Simulation summary

compound  symmetry  system  method  remark  surface formation energy [J/m^2]  expt.
(101)-oriented GdTl surface  P4/mmm, no. 123  -  r²SCAN  -  0.86  -
β-Sr2SiO4  P21/c  (001) surface, ending in Sr over O  r²SCAN  -  0.86  -
(100)-oriented BaFSe surface  Cmce, no. 64  -  r2SCAN+rVV10  -  0.59  -
(10$\bar{1}$)-oriented monoclinic double perovskite NbO$_6$ScSr$_2$ surface  -  -  r2SCAN+rVV10  -  1.52  -
(111)-oriented NiO$_4$S surface  Cmcm, no. 63  -  r2SCAN+U  -  0.71  -
(10$\bar{1}$0)-oriented 4H-CSi surface  -  -  r²SCAN  -  3.17  CSi (phase not stated): mean surface energy = 2.8 J/m² (ceramic)
(071)-oriented Ge$_9$Rh$_2$V$_2$ surface  Imm2, no. 44  -  r²SCAN  may be polar  1.25  -
AgAlTe2  Pmn21  (010) surface, 8.8 Å film  GGA-PBEsol  -  0.20  -
(121)-oriented CrS$_3$Y surface  Pnma, no. 62  terminated by S (out of 3 S) over 2 S (out of 3 S) and S  r²SCAN  -  0.85  -
(101)-oriented BeHg$_3$Te$_4$ surface  I$\bar{4}$2m, no. 121  -  r2SCAN+rVV10  -  0.38  -
(001)-oriented F$_7$PSi surface  Pmn2$_1$, no. 31  -  r2SCAN+rVV10  -  0.11  -
(130)-oriented GaN$_5$O$_{14}$ surface  I$\bar{4}$, no. 82  -  r2SCAN+rVV10  perhaps lowered by a distortion  0.26  -
Mg11Zn4VSe16  I4/mmm  (001) surface  r²SCAN  -  0.41  -
(301)-oriented Al$_{12}$Si surface  Im$\bar{3}$, no. 204  -  r²SCAN  -  0.91  -
Ga5PAs4  I-4m2  (100) surface, 7.9 Å film  SCAN+rVV10  doubtful: it includes the strain energy of another functional's geometry  0.83  -
(010)-oriented Cr$_2$K$_2$MnS$_6$ surface  Cm, no. 8  -  r²SCAN  -  0.63  -
(10$\bar{1}$0)-oriented PdTe$_2$Zr$_6$ surface  P$\bar{6}$2m, no. 189  20.0 Å thick film  PET-MAD-S 1.6 (machine-learned potential)  -  1.34  -
($\bar{1}$11)-oriented CrMg$_8$O$_{32}$P$_8$Sr$_3$ surface  P$\bar{1}$, no. 2  -  r²SCAN  -  0.71  -
(112)-oriented double perovskite MoO$_6$Sr$_2$Zn surface  I4/m, no. 87  -  r²SCAN  -  1.02  -
BaPdSb2  Cmcm  (001) surface, ending in BaPdSb2 over BaPdSb2  r2SCAN+rVV10  -  0.74  -
(110)-oriented Ge$_2$Pd surface  Fm$\bar{3}$m, no. 225  terminated by Ge2Pd over Ge2Pd  r²SCAN  -  0.77  -
(100)-oriented cubic MgO$_6$Sr$_2$W surface  -  terminated by half a plane of Sr$_2$O$_2$ over MgWO$_4$  r²SCAN  -  1.42  -
(010)-oriented C$_4$FeY$_2$ surface  Ibam, no. 72  terminated by Y over C  r²SCAN  -  0.96  -
(11$\bar{2}$0)-oriented La$_2$NiO$_6$Ti surface  R$\bar{3}$, no. 148  8.3 Å thick film  PET-OMat-S (machine-learned potential)  not the ground state  0.91  -
(010)-oriented N$_6$TiY$_5$ surface  C2/m, no. 12  15.1 Å thick film  LDA  doubtful: it includes the strain energy of another functional's geometry  2.21  -
(10$\bar{1}$0)-oriented AsFeMn surface  P$\bar{6}$2m, no. 189  16.1 Å thick film  HISS  doubtful: it includes the strain energy of another functional's geometry  0.45  -
(310)-oriented O$_2$Si surface  Im$\bar{3}$m, no. 229  -  r²SCAN  -  0.94  O2Si (amorphous): mean surface energy = 0.27 J/m² (surface enthalpy)
(10$\bar{1}$1)-oriented Ge$_2$Mn$_3$ surface  R$\bar{3}$m, no. 166  4.2 Å thick film  r²SCAN  doubtful  1.10  -
Y2ZrN3  P-3m1  (10-10) surface, 11.6 Å film  PET-OMat-S (machine-learned potential)  -  1.94  -
(100)-oriented CeCoSb$_2$ surface  P4/nmm, no. 129  6.5 Å thick film  GGA-PBEsol  -  1.11  -
(0001)-oriented GeOs$_4$Si$_3$ surface  R$\bar{3}$m, no. 166  -  r²SCAN  -  1.89  -
(0001)-oriented In$_3$Mg$_4$ surface  P6$_3$/m, no. 176  5.3 Å thick film  LDA  doubtful: it includes the strain energy of another functional's geometry  0.66  -